Calculated properties

the thallium terbium yttrium sulfide Tl₃Tb₂YS₆ [No. 12] was studied in r2SCAN+rVV10, where its hole effective mass m_h* normal to the (001) plane equals 0.20 m_0, its b-axis hole effective mass equals 0.59 m_0 and its hole effective mass along the a axis equals 0.59 m_0.
Within r2SCAN, La₅C₂Cl₉ [No. 2] is found to have a hole effective mass at 11 degrees from the crystallographic c direction of 6.2 m_0 and a hole effective mass at 15 degrees from the direction perpendicular to the bc plane of 42 m_0.
Within r2SCAN+rVV10, C₁₃H₁₈BrClO₃ [No. 4] is found to have a b-axis hole effective mass of 12 m_0, a m_h* at 24° from [101] of 23 m_0 and an effective mass of holes in the [101̄] direction of 39 m_0.
Within r2SCAN+rVV10, C₈H₅F [No. 4] is found to have a hole effective mass at 3 degrees from the direction perpendicular to the bc plane of 2.1 m_0, a b-axis hole effective mass of 5.7 m_0 and a hole effective mass at 3 degrees from the crystallographic c direction of 17 m_0.
Within r2SCAN, orthorhombic K₂SO₄ is found to have a b-axis hole effective mass of 7.1 m_0, a hole effective mass along the a axis of 7.5 m_0 and a hole mass parallel to the c-axis of 12 m_0.
AlVO4-type AlPO₄ was studied in r2SCAN, where its m_h* at 21° from [11̄1] equals 7.2 m_0, its hole effective mass at 12 degrees from the direction perpendicular to the bc plane equals 11 m_0 and its m_h* at 18° from [011] equals 16 m_0.
CaSO₄ [No. 180] was studied in r2SCAN, where its in-plane (ab) hole effective mass equals 5.4 m_0 and its hole mass parallel to the c-axis equals 3.8 m_0.
Within r2SCAN+rVV10, the calcium actinium bismuth telluride CaAcBiTe [No. 160] is found to have an in-plane (ab) hole effective mass of 0.51 m_0 and a hole mass parallel to the c-axis of 0.64 m_0.
Within r2SCAN, the thallium barium bismuth oxide TlBa₂BiO₆ [No. 12] is found to have a b-axis hole effective mass of 0.48 m_0, a hole mass parallel to the c-axis of 0.84 m_0 and an effective hole mass m_h along the reciprocal axis a* of 3.5 m_0.
Within r2SCAN, the silver lead tin fluoride Ag₂PbSnF₈ [No. 10] is found to have a b-axis hole effective mass of 3.4 m_0 and a hole mass parallel to the c-axis of 13 m_0.
MgCr₃(SO₄)₃(SeO₄)₃ [No. 1] was studied in r2SCAN+U, where its hole effective mass at 17 degrees from the direction perpendicular to the bc plane equals 15 m_0, its hole effective mass m_h* at 5° from [010] equals 21 m_0 and its hole effective mass at 16° from the c* axis equals 30 m_0.
the thallium molybdenum fluoride Tl₃MoF₇ [No. 8] was studied in r2SCAN+U, where its hole effective mass at 10 degrees from the crystallographic c direction equals 1.8 m_0, its hole effective mass at 10 degrees from the direction perpendicular to the bc plane equals 3.6 m_0 and its b-axis hole effective mass equals 4.4 m_0.
Within r2SCAN+U+rVV10, the potassium mercury manganese chloride K₃HgMn₂Cl₉ [No. 164] is found to have an in-plane (ab) hole effective mass of 2.9 m_0 and a hole mass parallel to the c-axis of 4.5 m_0.
Within r2SCAN+rVV10, the silver copper bromide AgCuBr₂ [No. 8] is found to have a b-axis hole effective mass of 0.66 m_0, an effective hole mass m_h along the reciprocal axis a* of 4.3 m_0 and a hole mass parallel to the c-axis of 20 m_0.
Within r2SCAN, SrTaO₂N [No. 26] is found to have a hole mass parallel to the c-axis of 0.36 m_0 and a b-axis hole effective mass of 1.3 m_0.
V2O3F3 [P1] was studied in r2SCAN+U, where its hole effective mass m_h* at 8° from [010] equals 45 m_0.
Within r2SCAN, Na₂B₁₂H₁₂ [No. 14] is found to have a hole effective mass at 7° from the c* axis of 4.7 m_0, a b-axis hole effective mass of 9.3 m_0 and an effective mass of holes at 7° to the a-axis of 14 m_0.
the bismuth osmium selenide BiOsSe [No. 14] was studied in r2SCAN, where its b-axis hole effective mass equals 0.77 m_0, its m_h* at 8° from [101] equals 0.79 m_0 and its m_h* at 8° from [101̄] equals 0.90 m_0.
Within r2SCAN+rVV10, the barium tantalum selenide Ba₃Ta₂Se₈ [No. 3] is found to have a b-axis hole effective mass of 0.57 m_0, an effective mass of holes at 11° to the a-axis of 0.79 m_0 and a hole effective mass at 11° from the c* axis of 2.1 m_0.
the barium lead chloride BaPb₄Cl₁₀ [No. 166] was studied in r2SCAN+rVV10, where its in-plane (ab) hole effective mass equals 1.6 m_0.
Within r2SCAN, SrHfSiO₅ [No. 15] is found to have a hole mass parallel to the c-axis of 0.49 m_0 and an effective hole mass m_h along the reciprocal axis a* of 28 m_0.
Ag₆W₃O₈(TeO₃)₄ [No. 15] was studied in r2SCAN, where its b-axis hole effective mass equals 8.0 m_0 and its hole mass parallel to the c-axis equals 16 m_0.
Within r2SCAN+U, the iron platinum protactinium oxide FePtPaO₆ [No. 163] is found to have an in-plane (ab) hole effective mass of 5.2 m_0 and a hole mass parallel to the c-axis of 2.3 m_0.
Na4SnO3 [Cc] was studied in r2SCAN, where its b-axis hole effective mass equals 1.4 m_0, its m_h* at 4° from [101] equals 2.1 m_0 and its m_h* at 5° from [101̄] equals 8.4 m_0.